1. CsLa2AgSe4 (Cmcm): r2SCAN+rVV10 band centre from the valence band top (filled shells, La 4f) -1.10 eV, electrons per atom (filled shells, Se 4p) 4.8, band centre from the valence band top (filled shells, Se 4p) -1.77 eV
2. Ga2Te2IBr (Cm): r2SCAN+rVV10 band centre from the valence band top (filled shells, Te 5p) -2.15 eV, electrons per atom (filled shells, I 5p) 5.2, band centre from the valence band top (filled shells, I 5p) -1.68 eV, electrons per atom (filled shells, Br 4p) 5.3, band centre from the valence band top (filled shells, Br 4p) -2.29 eV
3. KAlTe2 (C2/c): r2SCAN+rVV10 band centre from the valence band top (filled shells, Te 5p) -1.66 eV
4. LiAgSnCl6 (P-31c): r²SCAN band centre from the valence band top (filled shells, Cl 3p) -2.31 eV
5. Rb3Ca2SnCl9 (P-3m1): r2SCAN+rVV10 band centre from the valence band top (filled shells, Cl 3p) -2.52 eV
6. K2AgCeCl8 (P-1): r2SCAN+rVV10 band centre from the valence band top (filled shells, Ce 4f) -1.71 eV, electrons per atom (filled shells, Cl 3p) 5.4, band centre from the valence band top (filled shells, Cl 3p) -1.94 eV
7. Hg2Sb3I (C2/c): r2SCAN+rVV10 band centre from the valence band top (filled shells, I 5p) -1.70 eV
8. K2MgHfTe4 (P2/m): r2SCAN+rVV10 band centre from the valence band top (filled shells, Te 5p) -2.07 eV
9. ZnInBr3 (P1): r2SCAN+rVV10 band centre from the valence band top (filled shells, Br 4p) -2.29 eV
10. TlVI4 (P-1): r2SCAN+U+rVV10 band centre from the valence band top (filled shells, I 5p) -2.32 eV
11. In3AsSe3 (Pmn21): r2SCAN+rVV10 band centre from the valence band top (filled shells, As 4p) -2.85 eV, electrons per atom (filled shells, Se 4p) 4.5, band centre from the valence band top (filled shells, Se 4p) -2.59 eV
12. Ba2LaGaTe5 (Cmc21): r2SCAN+rVV10 band centre from the valence band top (filled shells, Ga 4s) -6.65 eV, electrons per atom (filled shells, Ga 4p) 1.9, electrons per atom (filled shells, Te 5s) 1.8, band centre from the valence band top (filled shells, Te 5s) -10.10 eV, electrons per atom (filled shells, Te 5p) 4.8, band centre from the valence band top (filled shells, Te 5p) -1.59 eV
13. UVCl6 (C2/m): r2SCAN+U+rVV10 band centre from the valence band top (filled shells, Cl 3p) -3.31 eV
14. KNaSnBr6 (P-31c): r2SCAN+rVV10 band centre from the valence band top (filled shells, Br 4p) -1.07 eV
15. Cs3CaIn3I8 (R-3m): r2SCAN+rVV10 band centre from the valence band top (filled shells, I 5p) -1.80 eV
16. Li2BaGeTe4 (I-42m): r2SCAN+rVV10 band centre from the valence band top (filled shells, Te 5s) -10.51 eV, electrons per atom (filled shells, Te 5p) 4.8, band centre from the valence band top (filled shells, Te 5p) -1.90 eV
17. CsAuPuSe3 (Cmcm): r2SCAN+rVV10 band centre from the valence band top (filled shells, Pu 5f) -1.41 eV, electrons per atom (filled shells, Se 4p) 4.5, band centre from the valence band top (filled shells, Se 4p) -2.46 eV
18. Rb3Nb6SBr17 (C2/c): r2SCAN+rVV10 band centre from the valence band top (filled shells, Br 4p) -3.97 eV
19. Ba3ThSe7 (Imm2): r2SCAN+rVV10 band centre from the valence band top (filled shells, Se 4p) -1.75 eV
20. USe2Cl2 (C2/m): r2SCAN+rVV10 band centre from the valence band top (filled shells, Cl 3p) -3.67 eV
21. BaGe2S5 (Fd-3m): r2SCAN+rVV10 band centre from the valence band top (filled shells, S 3p) -1.89 eV
22. UTe2Cl2 (C2/m): r2SCAN+rVV10 band centre from the valence band top (filled shells, Te 5p) -2.34 eV, electrons per atom (filled shells, Cl 3p) 5.3, band centre from the valence band top (filled shells, Cl 3p) -4.12 eV